EAM (force field) gives TaAuCu [#187] an elastic stiffness constant C44 of 17.62 GPa, a Poisson's ratio from the Hill-averaged bulk and shear moduli of 0.403, a speed of sound (longitudinal, polycrystalline) of 3.432 km s⁻¹, a transverse wave speed cT in a polycrystalline solid of 1.386 km s⁻¹ and a θD^el of 185.1 K.
HSE06 hybrid DFT gives a substitutional Fe impurity at the Mn site (Fe_{Mn}) in YMn2Si2 [#139] (1 out of 10) a density of states within about 0.4 eV of the Fermi energy of 0.264 states/eV per atom, a spin polarization near EF of -27.91 %, a net spin magnetization integrated over the cell of 37.62 μB and a maximum site-projected spin moment of 4.075 μB.
r2SCAN with spin–orbit coupling gives ZnAl4As4Se [#160] a σ/τ at zero doping and T = 900 K of 0.00014 ×10¹⁸ per Ω m s.
r2SCAN+U gives SrMn(CO3)2 [#148] a density of states effective mass for electrons of 1.5 m₀, an effective DOS Nc (T = 300 K) of 4.4e+19 cm^-3, an energy separation to the next conduction band of the same spin of 0.34 eV, a hole eff. mass of 16 m₀, a m*_DOS,h of 19 m₀ and an effective DOS Nv (T = 300 K) of 2e+21 cm^-3.
r2SCAN meta-GGA gives Sr3Ca2O5 [#11] a mean atomic volume of 15.8 Å³/atom.
r2SCAN meta-GGA gives Fe14CoSi [Cmmm] a shear modulus of 75.6 GPa, an E-modulus of 199 GPa, a transverse contraction ratio of 0.31, a mass density of 7.78 g/cm^3, a modulus of hydrostatic compression of 177 GPa and a universal elastic anisotropy index of 1.6.
r2SCAN+rVV10 predicts that Sr3GeSe4 [#31] has a density of states effective mass for electrons of 1.3 m₀, an effective DOS Nc (T = 300 K) of 3.9e+19 cm^-3, a spacing of the two lowest CBs of 0.00 eV, a hole eff. mass of 0.80 m₀, a m*_DOS,h of 1.5 m₀ and an effective DOS Nv (T = 300 K) of 4.6e+19 cm^-3.
r2SCAN meta-GGA predicts that GaAlF6 [#148] has a high-frequency relative permittivity of 2.07, an ε0 − ε∞ of 3.30, a refractive index (RI) of 1.44, a birefringence of 0.004, a below-bandgap Fresnel reflectance of 0.032 and an electronic polarisability of 5.57 Å³ per formula unit.